First-principles data

Calculations on Li2PbRuF8 (No. 12) with r²SCAN yield a ΔE to next VB (same spin) of 0.57 eV. With r2SCAN+rVV10, we obtain for K3SbCl7 (Cm) a ΔE to next VB (same spin) of 0.72 eV. With r2SCAN+U+rVV10, we obtain for Cs3NaV2Cl9 (No. 12) a ΔE to next VB (same spin) of 0.42 eV. With r²SCAN, we obtain for ZrTaO4 (No. 109) a ΔE to next VB (same spin) of 0.05 eV. With r2SCAN+U, we obtain for MgFeTiO4 (No. 76) a ΔE to next VB (same spin) of 0.00 eV. With r2SCAN+rVV10, we obtain for Tl3US4 (Cmmm) a ΔE to next VB (same spin) of 0.21 eV. With r²SCAN, we obtain for LiCrSnS4 (No. 74) a ΔE to next VB (same spin) of 0.00 eV. Calculations on SmUO4 (R-3m) with r2SCAN+U yield a ΔE to next VB (same spin) of 1.68 eV. Calculations on Sr2PdNpO6 (No. 12) with r²SCAN yield a ΔE to next VB (same spin) of 0.09 eV. With r2SCAN+rVV10, we obtain for Na2CdIrCl8 (No. 10) a ΔE to next VB (same spin) of 0.00 eV. With r2SCAN+rVV10, we obtain for BrF4·2HF (No. 7) a ΔE to next VB (same spin) of 0.00 eV. With r²SCAN, we obtain for LiEu3SiO4Cl3 (No. 53) a ΔE to next VB (same spin) of 0.00 eV.